Simulation summary

DFT-r2SCAN predicts that Fe-57 Mossbauer data on FeSb4 (space group C222_1, no. 20) has an iron isomer shift referenced to α-Fe foil of 0.43 mm/s, a nuclear quadrupole splitting of Fe of -0.51 mm/s, an electric field gradient (EFG) Vzz at iron nuclei of -3.05 ×10²¹ V/m² and an electric field gradient asymmetry η at the iron nucleus of 0.28.
DFT-r2SCAN gives Fe-57 Mossbauer data on Heusler Fe2TiSi an iron isomer shift referenced to α-Fe foil of 0.11 mm/s and a nuclear quadrupole splitting of Fe of 0.00 mm/s.
r²SCAN+rVV10 predicts that the 57Fe Mössbauer spectrum of KMgFe2Cl8 (space group C2/m) has an iron isomer shift referenced to α-Fe foil of 0.56 mm/s, a nuclear quadrupole splitting of Fe of -1.12 mm/s, an electric field gradient (EFG) Vzz at iron nuclei of -6.71 ×10²¹ V/m², an electric field gradient asymmetry η at the iron nucleus of 0.10 and a spin moment projected onto the Fe atomic sphere of 3.63 Bohr magnetons.